Formula; Symmetry; System; Theory; Result
MnRhPtGa; I-4m2; -; r2SCAN meta-GGA; "Mn 3d orbital occupancy per atom 5.5; occupied Mn 3d band center relative to the Fermi level -3.29 eV; Rh 4d orbital occupancy per atom 8.5; occupied Rh 4d band center relative to the Fermi level -2.70 eV; Pt 5d orbital occupancy per atom 9.0; occupied Pt 5d band center relative to the Fermi level -4.06 eV"
Sr2Pt3AuSi4; P-4m2; (001) surface, ending in half a plane of Sr over Si; r2SCAN meta-GGA; vacuum work function 1.71 eV